[TPSS] Cl2 Hf1 Te1 (space group R3m): unit cell volume (hexagonal axes) = 269.1 Å³, number of formula units Z = 3, volume per atom = 22.43 Å³
[r2SCAN] Ba2ZrPbO6 (space group I4/m): conventional cell volume (20 atoms) = 305.2 Å³, volume per atom = 15.26 Å³
[PBEsol] Mo1 O2 Sc1 (space group R3̄m): unit cell volume (hexagonal axes, Z = 3) = 148.6 Å³
[PBEsol] Cs1 Na2 Nb1 O4 (space group I4̄2m): cell volume (Z = 2) = 283.3 Å³, volume per atom = 17.71 Å³
[HSE06] Al1 In1 Zn1 Zr1 (space group Pmmm): unit-cell volume (4 atoms) = 73.71 Å³
[r2SCAN] TiPt5 (space group Cmmm): cell volume V (12 atoms) = 181.8 Å³
[r2SCAN] AgTiVO5 (space group P-1): volume of the conventional unit cell (Z = 2) = 218.1 Å³, volume per atom = 13.63 Å³
[r²SCAN+rVV10] As1 In3 Se3 (space group Cm): unit cell volume = 408.5 Å³, number of atoms in the cell = 14, volume per atom = 29.18 Å³
[r2SCAN] Co2 Fe7 Lu3 (space group R3̄m): unit cell volume (hexagonal axes) = 535.0 Å³, number of formula units Z = 3
[rVV10] C₄H₆Se₂ (space group Fdd2): cell volume = 1265 Å³, number of atoms in the cell = 96
[r2SCAN] Ir2FeAl (space group Fm-3m): volume of the conventional unit cell (Z = 4) = 216.5 Å³
[r2SCAN] As2 Na2 Pt1 (space group Cmcm): cell volume V (20 atoms) = 448.8 Å³
[PET-MAD-S 1.6 (machine-learned potential)] Cs2 F6 Li1 Na3 (space group C2): unit cell volume (Z = 2) = 388.8 Å³, volume per atom = 16.20 Å³
[PBE] zinc tin diarsenide (space group P3m1): conventional cell volume (Z = 1) = 105.0 Å³
[PET-MAD-S 1.6 (machine-learned potential)] Sr2In2AlPb (space group P3m1) (remark: doubtful: it relaxed to a cell whose proportions differ from the given one's by over 8%): cell volume (Z = 1) = 185.7 Å³
[r²SCAN+rVV10] lanthanum oxycyanamide (space group P3̄m1): volume of the conventional unit cell = 115.1 Å³, number of formula units Z = 1
[LDA] CsNaI2 (space group P4/mmm): unit cell volume = 177.3 Å³, number of formula units Z = 1
[PBE+D3(BJ)] Pt2 Se3 Te1 (space group P3m1): unit cell volume = 127.4 Å³, number of formula units Z = 1, volume per atom = 21.23 Å³
[LDA] Cs1 S2 (space group I4/mmm): unit cell volume = 187.0 Å³, number of atoms in the cell = 6
[PET-OMat-S (machine-learned potential)] zinc aluminum sulfide (space group P4̄2m): volume of the conventional unit cell = 147.0 Å³, number of atoms in the cell = 7
[r2SCAN] Au4 Ba7 O1 (space group C2/m): unit cell volume = 877.7 Å³, number of atoms in the cell = 24
[PET-MAD-S 1.6+D3(BJ) (machine-learned potential)] CsRbLiSb (space group P21/m): cell volume V = 319.1 Å³, number of formula units Z = 2
[PBEsol] Mg5 N8 Ta3 (space group R3̄m): volume of the conventional unit cell (hexagonal axes, Z = 3) = 493.9 Å³, volume per atom = 10.29 Å³
[PBEsol] C5 Pb9 Si2 (space group Pm): unit cell volume (16 atoms) = 350.1 Å³
[r²SCAN+D3(BJ)] Cl (space group Pbca): cell volume V = 437.6 Å³, number of atoms in the cell = 16
[rigid-ion Morse (force field)] MgZnO2 (space group R3m): unit cell volume (hexagonal axes) = 142.6 Å³, number of formula units Z = 3
[PBE] wurtzite cadmium(II) sulfide (space group P6₃mc): unit cell volume (4 atoms) = 104.7 Å³
[PET-OMat-S (machine-learned potential)] C3 Cd1 Mg2 N6 (space group C2/m): unit cell volume (Z = 2) = 287.8 Å³, volume per atom = 11.99 Å³
[HSE06] dilithium telluride (space group P4/nmm): cell volume = 127.3 Å³, number of formula units Z = 2, volume per atom = 21.21 Å³
[r²SCAN+rVV10] B2 Be1 Cs2 O5 (space group Imm2): conventional cell volume (Z = 2) = 339.0 Å³, volume per atom = 16.95 Å³
[r2SCAN] Cd2 Hg3 Te6 Zn1 (space group P3m1): cell volume = 410.6 Å³, number of atoms in the cell = 12, volume per atom = 34.22 Å³
[r2SCAN] Co1 Cu2 O3 (space group Pmmn): unit cell volume (12 atoms) = 120.6 Å³